VCr3Al2 (P4mm) was studied in r²SCAN+SOC, where its magnetocrystalline anisotropy (MCA) equals 0.0099 meV per magnetic atom and its spin part of the magnetisation equals 0.05 T.

Pd6AgAu (P4/mmm) was studied in r²SCAN+SOC, where its magnetocrystalline anisotropy (MCA) equals 0.0008 meV per magnetic atom and its spin part of the magnetisation equals 0.13 T.